Simulation summary

* D022 NbGa3: DFT-PBEsol unit cell volume (Z = 2) 123.6 Å³, volume per atom 15.45 Å³
* RhRuO4 in I41md: DFT (r2SCAN) unit cell volume (24 atoms) 249.8 Å³
* BiCrO4 in P21/c: r2SCAN+U+rVV10 unit cell volume 323.3 Å³, number of atoms in the cell 24
* CaSrHf2O6 in Amm2: DFT (r2SCAN) unit cell volume 266.1 Å³, number of formula units Z 2, volume per atom 13.31 Å³